First-principles data

Crystal	Space group	Case	Theory	Remark	Result
Sn$_2$ZnBeAs$_4$	I-4, no. 82	-	HSE06	-	computed energy gap 1.15 eV
SrRhAsO6	P312	-	r2SCAN	-	formation energy per atom -1.62 eV/atom
ordered In$_{0.75}$Al$_{0.25}$Sb	P-43m, no. 215	CB electrons	HSE06 + spin-orbit coupling	-	maximum PF/τ at 300 K 6.4 ×10¹⁰ W/(m K² s); maximum PF/τ at 600 K 22 ×10¹⁰ W/(m K² s); maximum PF/τ at 900 K 43 ×10¹⁰ W/(m K² s)
NpMnSrO$_5$	P-1, no. 2	-	r²SCAN+U	-	Mn 3d orbital occupancy per atom 5.1; band center ε_3d − E$_{VBM}$ of occupied Mn states -2.70 eV; Np 6d orbital occupancy per atom 1.7; band center ε_6d − E$_{VBM}$ of occupied Np states -4.37 eV; Np 5f orbital occupancy per atom 3.6; band center ε_5f − E$_{VBM}$ of occupied Np states -2.38 eV
α-GeSe	Pnma	Se vacancy, in the growth that favours it most	r²SCAN+rVV10 with HSE06 band edges	-	formation energy in the +2 charge state with the Fermi level at the valence band maximum 1.24 eV; formation energy in the +1 charge state with the Fermi level at the valence band maximum 1.74 eV; formation energy in the 0 charge state with the Fermi level at the valence band maximum 2.04 eV
SnPdRhY	F-43m, no. 216	-	r2SCAN	-	real relative permittivity (n² − k²) at 633 nm -1.9; ε$_2$ at 633 nm 11
Mo$_2$NiK$_2$O$_8$	Cmce, no. 64	-	r²SCAN+U	-	computed minimum direct energy gap 3.82 eV
HfY$_2$O$_5$	Pnma, no. 62	T/K = 600	r2SCAN	-	κ$_{ph}$ ∥ a 2.3 W/m·K; κ$_L$ along b 4.7 W/m·K; c-axis lattice thermal conductivity 2.6 W/m·K
BiLiK$_2$Cl$_6$	P2$_1$/c, no. 14	-	r²SCAN+rVV10	-	Li NQCC (absolute value) 0.019 MHz; highest Li NQR frequency 0.010 MHz; electric field gradient V$_{zz}$ at Bi -2.10 ×10²¹ V/m²; η of the EFG at Bi 0.40; Bi NQCC (absolute value) 21.5 MHz; highest Bi NQR frequency 3.53 MHz
CrMgSiO$_5$	C2/c, no. 15	-	r²SCAN+U shifted to the HSE06 gap	-	static refractive index n(0) 2.21; electronic dielectric constant 4.90; refractive index n (λ = 589 nm) 2.96; long-wavelength birefringence 0.622; birefringence Δn at 589 nm 2.001; optical absorption edge at 1 μm⁻¹ (direct transitions only) 1.80 eV
Ni$_7$Lu$_3$B$_2$	P6$_3$/mmc, no. 194	-	r2SCAN	-	worst-axis ρ$_{0λ}$ 24.1 ×10⁻¹⁶ Ω m²
Sn$_2$In$_2$AuSb	P2/m, no. 10	1/1 superlattice	PBEsol	-	formation energy per atom -0.05 eV/atom
Nd$_2$CN$_3$Cl	Cmmm, no. 65	gap: HSE06, wavelength: 589, thickness: 500	r²SCAN+rVV10	4f levels left out	computed Kane energy at the minimum direct band gap 1.17 eV
OsAc$_2$NaO$_6$	P2$_1$/c, no. 14	-	r2SCAN	-	m$_e$* 3.90 m0
PN2Br5	P1	-	rev-vdW-DF2	-	atomic volume 30.9 Å3/atom
NbCuCs$_2$Se$_4$	Fddd, no. 70	T/K = 300	r²SCAN+rVV10	-	median group velocity v$_g$ of the heat carriers in the most thermally resistive direction 0.92 km s⁻¹; median heat-carrier lifetime in the least thermally conductive direction 9.5 ps